First-principles data

Q: What does PBEsol give for delafossite copper gallium oxide (CuGaO2) (space group #166)?
A: The lowest optical phonon at the zone centre (negative if imaginary) is 129.3 cm⁻¹, the mean linear thermal expansion coefficient at 300 K is 6.876 10⁻⁶/K, the thermal expansion coefficient across the c axis at 300 K is 9.254 10⁻⁶/K, the thermal expansion coefficient along the c axis at 300 K is 2.119 10⁻⁶/K, the mean Grüneisen parameter at 300 K is 1.104 and the heat capacity at constant pressure at 300 K is 78.16 J/(mol K).

Task: estimate the r2SCAN result for a-W51Ti49 (remark: a learned potential made the glass; some cells are partly ordered).
Answer: states at Fermi level 0.94 per eV per atom and bare Sommerfeld coefficient 2.6 ×10⁻⁴ k_B/K per atom

Task: estimate the r2SCAN result for Cu4Al with Zn on 1 of 4 Al sites.
Answer: volume change on forming from the elements -0.744 %, heat of formation -0.0886 eV/atom and energy above competing phases 0.044 eV/atom

Task: estimate the PET-OMAD-S (machine-learned potential) result for Y3ScS4 (space group Pm-3m).
Answer: mean linear thermal expansion coefficient at 300 K 10.53 10⁻⁶/K, mean Grüneisen parameter at 300 K 1.660, heat capacity at constant pressure at 300 K 184.48 J/(mol K) and entropy at 298.15 K 229.44 J/(mol K)

Q: What does PBEsol+DMFT give for CuPd6As (space group #139)?
A: The electronic heat capacity coefficient γ is 6.608 mJ/(mol K²).

Q: What does r2SCAN give for Pd2Y3Si3 (space group #63)?
A: The vibrational entropy (50 K) is 23.2 J/(mol K), the vibrational entropy (100 K) is 84.0 J/(mol K), the vibrational entropy (200 K) is 187.2 J/(mol K), the vibrational entropy (298 K) is 258.4 J/(mol K), the vibrational entropy (600 K) is 392.8 J/(mol K) and the vibrational entropy (1000 K) is 492.8 J/(mol K).

Q: What does r2SCAN give for CuRuY (space group #63)?
A: The energy above hull is 69 meV/atom, the cohesive energy is 4.99 eV/atom, the states at Fermi level is 0.63 per eV per atom, the unenhanced Sommerfeld coefficient is 4.50 mJ/(mol K²) and the density is 7.96 g/cm³.

Q: What does PET-MAD, harmonic, at constant volume, on a structure that the potential relaxed and DFT didn't give for AlB8 (space group #2)?
A: The harmonic heat capacity at 298 K by a learned potential is 122.4 J/(mol K).

Q: What does r2SCAN give for GaAgCa (space group #187)?
A: The energy above hull is 46 meV/atom, the cohesive energy is 3.02 eV/atom, the states at Fermi level is 0.46 per eV per atom, the unenhanced Sommerfeld coefficient is 3.27 mJ/(mol K²) and the density is 5.42 g/cm³.

Q: What does r2SCAN give for Sr2BiInO6 (space group P21/c)?
A: The vibrational entropy (50 K) is 19 J/(mol K), the vibrational entropy (100 K) is 70 J/(mol K), the vibrational entropy (200 K) is 168 J/(mol K), the vibrational entropy (298 K) is 245 J/(mol K), the vibrational entropy (600 K) is 403 J/(mol K) and the vibrational entropy (1000 K) is 526 J/(mol K).

Q: What does r2SCAN give for LaScNi2Sn2 (space group P-3m1)?
A: The energy above hull is 0.0 meV/atom, the cohesive energy is 4.66 eV/atom, the states at Fermi level is 0.41 per eV per atom, the unenhanced Sommerfeld coefficient is 5.76 mJ/(mol K²), the density is 7.12 g/cm³ and the formation energy with spin-orbit coupling is -0.697 eV/atom.

Task: estimate the r2SCAN+rVV10 result for CaHI (space group P4/nmm).
Answer: vibrational entropy (50 K) 13.5 J/(mol K), vibrational entropy (100 K) 34.8 J/(mol K), vibrational entropy (200 K) 64.8 J/(mol K), vibrational entropy (298 K) 85.2 J/(mol K), vibrational entropy (600 K) 127.5 J/(mol K) and vibrational entropy (1000 K) 162.9 J/(mol K)

Q: What does PBEsol+DMFT give for RuCo2Ag (space group P3m1) (at 6 GPa)?
A: The electronic heat capacity coefficient γ is 59.88 mJ/(mol K²).

Task: estimate the PBEsol+DMFT result for Al2Co3Ti (space group #123).
Answer: electronic heat capacity coefficient γ 21.498 mJ/(mol K²)

Task: estimate the r2SCAN result for LiBa4CuO4(CO3)2 (space group I-42m).
Answer: isochoric heat capacity (50 K) 88 J/(mol K), isochoric heat capacity (100 K) 189 J/(mol K), isochoric heat capacity (200 K) 284 J/(mol K), isochoric heat capacity (298 K) 333 J/(mol K), isochoric heat capacity (600 K) 400 J/(mol K) and isochoric heat capacity (1000 K) 428 J/(mol K)

Q: What does r2SCAN give for HfZr3N4 (space group Pm-3m)?
A: The energy above hull is 40 meV/atom, the cohesive energy is 7.24 eV/atom, the states at Fermi level is 0.32 per eV per atom, the unenhanced Sommerfeld coefficient is 6.08 mJ/(mol K²), the density is 8.84 g/cm³ and the formation energy with spin-orbit coupling is -1.919 eV/atom.

Q: What does PBEsol+DMFT give for NbHfSc2O (space group #123)?
A: The electronic heat capacity coefficient γ is 8.880 mJ/(mol K²).

Task: estimate the r2SCAN+rVV10 result for UNa8O6 (space group #148).
Answer: vibrational entropy (50 K) 24 J/(mol K), vibrational entropy (100 K) 94 J/(mol K), vibrational entropy (200 K) 249 J/(mol K), vibrational entropy (298 K) 370 J/(mol K), vibrational entropy (600 K) 612 J/(mol K) and vibrational entropy (1000 K) 798 J/(mol K)

Task: estimate the r2SCAN+U result for Mn6O5F7 (space group #5).
Answer: energy above hull 36 meV/atom, states at Fermi level 0.10 per eV per atom, unenhanced Sommerfeld coefficient 4.5 mJ/(mol K²) and density 4.39 g/cm³

Q: What does PBEsol+DMFT give for the (010) WTi surface (space group #67) (4.5 Å slab)?
A: The electronic heat capacity coefficient γ is 11.544 mJ/(mol K²).

Task: estimate the r2SCAN result for BaFePu2N4 (space group Cmcm).
Answer: energy above hull 0.0 meV/atom, cohesive energy 5.18 eV/atom, states at Fermi level 0.50 per eV per atom, unenhanced Sommerfeld coefficient 9.52 mJ/(mol K²), density 9.82 g/cm³ and formation energy with spin-orbit coupling -1.171 eV/atom

Q: What does r2SCAN give for Cs2Cd(SeO3)2 (space group R-3m)?
A: The isochoric heat capacity (50 K) is 82 J/(mol K), the isochoric heat capacity (100 K) is 142 J/(mol K), the isochoric heat capacity (200 K) is 197 J/(mol K), the isochoric heat capacity (298 K) is 226 J/(mol K), the isochoric heat capacity (600 K) is 257 J/(mol K) and the isochoric heat capacity (1000 K) is 268 J/(mol K).

Task: estimate the r2SCAN result for CaNiIrP2 (space group I-4m2).
Answer: energy above hull 122 meV/atom, cohesive energy 4.98 eV/atom, states at Fermi level 0.62 per eV per atom, unenhanced Sommerfeld coefficient 7.25 mJ/(mol K²), density 7.78 g/cm³ and formation energy with spin-orbit coupling -0.848 eV/atom

Task: estimate the PBEsol, quasi-harmonic to first order, at constant pressure, with the electrons' part, if any result for Co4HfSc (space group #216).
Answer: heat capacity at constant pressure at 300 K by PBEsol 145.8 J/(mol K)

Task: estimate the PBEsol+DMFT result for Cu4MnS5 (space group #82).
Answer: electronic heat capacity coefficient γ 22.30 mJ/(mol K²)

Task: estimate the PBEsol+DMFT result for MoReS4 (space group C2/m).
Answer: electronic heat capacity coefficient γ 5.094 mJ/(mol K²)

Q: What does PBEsol+DMFT give for a (100) thin film of InPd2Ti2 (~11 Å thick, indexed on the ordered crystal's axes, outermost Pd replaced by Pt)?
A: The electronic heat capacity coefficient γ is 21.385 mJ/(mol K²).

Task: estimate the r2SCAN result for Cr2Al (space group P-3m1).
Answer: energy above hull 8 meV/atom, cohesive energy 3.68 eV/atom, states at Fermi level 0.04 per eV per atom, unenhanced Sommerfeld coefficient 0.30 mJ/(mol K²) and density 5.39 g/cm³
As measured, Cr2Al (I4/mmm) has a density of 5.633 g/cm³ (X-ray).

Task: estimate the r2SCAN result for Al7Mg2Ca3 (space group #166).
Answer: energy above hull 22 meV/atom, cohesive energy 3.15 eV/atom, states at Fermi level 0.39 per eV per atom, unenhanced Sommerfeld coefficient 11.2 mJ/(mol K²) and density 2.32 g/cm³

Task: estimate the r2SCAN result for GaCuTi4 (space group #65).
Answer: energy above hull 51 meV/atom, cohesive energy 4.48 eV/atom, states at Fermi level 0.83 per eV per atom, unenhanced Sommerfeld coefficient 11.70 mJ/(mol K²) and density 5.68 g/cm³

Task: estimate the r2SCAN result for Pt14NiV (space group #123).
Answer: energy above hull 19 meV/atom, cohesive energy 5.73 eV/atom, states at Fermi level 1.23 per eV per atom, unenhanced Sommerfeld coefficient 46.2 mJ/(mol K²), density 19.8 g/cm³ and formation energy with spin-orbit coupling -0.162 eV/atom

Q: What does r2SCAN give for Ba2Au4GaSi3 (space group P-4m2)?
A: The energy above hull is 41 meV/atom, the cohesive energy is 3.97 eV/atom, the states at Fermi level is 0.43 per eV per atom, the unenhanced Sommerfeld coefficient is 10.1 mJ/(mol K²), the density is 9.35 g/cm³ and the formation energy with spin-orbit coupling is -0.536 eV/atom.